{"compound": "Ti₄MnPd₃", "space_group": "P4/mmm", "method": "DFT (r2SCAN)", "net magnetic moment [μB/formula unit]": 0.00}